DFT results

Calculations on Al2CuLiS2Se2 [C2] with HSE06 yield a total magnetic moment of 0.00 μB/formula unit.
With r2SCAN+rVV10, we obtain for BCl2Ta2 [P-3m1] a total spin moment per formula unit of 0.00 μB.
Calculations on MnFe3B4 [Pm] with PBE yield a total spin moment of 5.55 μB/formula unit.
Calculations on RhSnY [P-62m] with r2SCAN yield a total spin moment per formula unit of 0.00 μB.
With r2SCAN, we obtain for Ba2MnFeO5 [Cc] a net moment of 0.00 μB/formula unit.
Calculations on AsLuPd [P6_3mc] with r2SCAN yield a magnetic moment of 0.00 μB/formula unit.
With r2SCAN, we obtain for AcO6PtSn [P-31c] a total spin moment of 1.00 μB/formula unit.
Calculations on GeHoTi [P4/nmm] with PBEsol+SOC yield a magnetic moment of 3.26 μB/formula unit.
Calculations on La3YMn2O8 [P4mm] with PBE+U yield a magnetic moment of 0.00 μB per formula unit.
Calculations on Te2V [P6_3mc] with rSCAN (remark: another spin order may be lower) yield a magnetic moment of 1.35 μB per formula unit.
With r2SCAN+rVV10, we obtain for GeSe [P6_3mc] a total spin moment of 0.00 μB per formula unit.
Calculations on Ca2O3Rh [Immm] with r2SCAN (remark: the magnetic order is undecided) yield a magnetic moment of 1.00 μB per formula unit.
Calculations on BaCdCo2O5 [P4mm] with r2SCAN+U yield a total spin moment of 1.2 μB/formula unit.
Calculations on Ga3Nb2Ti3 [P6_3/mcm] with r2SCAN yield a magnetic moment of 0.00 μB per formula unit.
With r2SCAN, we obtain for CaF5Fe [P2_1/c] a net moment of 0.00 μB/formula unit.
With HSE06, we obtain for CdO4Zn3 [P3m1] a total spin moment per formula unit of 0.00 μB.
Calculations on Rb2CdGeSe4 [Fddd] with r2SCAN yield a magnetic moment of 0.00 μB per formula unit.
Calculations on Ca8PZn2 [C2/m] with r2SCAN yield a total spin moment of 0.9 μB/formula unit.
With r2SCAN, we obtain for Mn5O12Si3 [Ia-3d] a magnetic moment of 23.0 μB/formula unit.
With r2SCAN, we obtain for Al3BS6 [P63] a net magnetic moment of 0.00 μB/formula unit.
With HSE06+D3, we obtain for pyrochlore Bi2O7Sn2 [Fd-3m] a magnetic moment of 0.00 μB/formula unit.
Calculations on Lu2Ni17 [P63/mmc] with r2SCAN yield a net moment of 9.00 μB/formula unit.
With r2SCAN+rVV10, we obtain for Ni2S6Zr3 [P31m] a total magnetic moment of 0.00 μB/formula unit.
Calculations on Al3CuS4Te [C2] with r2SCAN yield a magnetic moment per formula unit of 0.00 μB.
With HSE06, we obtain for Co8Rh [I4/mmm] a total spin moment of 16.24 μB per formula unit.
Calculations on C4H5O2N3 [P1] with r2SCAN+D4 yield a total magnetic moment per formula unit of 0.00 μB.
With r2SCAN, we obtain for RhIrSi [Pnma] a total spin moment of 0.00 μB per formula unit.
With r2SCAN, we obtain for AlNi14Si [P4/mmm] a total magnetic moment per formula unit of 7.87 μB.
Calculations on Fe2MnNi2 [C2/m] with r2SCAN (remark: another spin order may be lower) yield a net moment per formula unit of 10.48 μB.
Calculations on F5YZn [I-4m2] with PBE yield a magnetic moment of 0.00 μB/formula unit.
Calculations on O3VY [Imma] with PBE (remark: other calculations of this phase find no net moment) yield a magnetic moment per formula unit of 2.00 μB.
Calculations on AsNi5 [Cmmm] with PBEsol yield a total magnetic moment per formula unit of 0.23 μB.